* monoclinic SbTeSe in C2/m, no. 12: HSE06 with spin–orbit coupling m$_{h}$* in the heaviest direction 0.43 m₀, density of states effective mass of holes 0.47 m₀, effective valence band density of states (300 K) 8.1e+18 per cm³